Simulation summary

Formula  Symmetry  Method  Unit cell volume (Z = 2) [Å³]  Volume per atom [Å³]
orthorhombic GaAl2Ni3Gd3  #38  SevenNet-0 (machine-learned potential)  332.9  18.50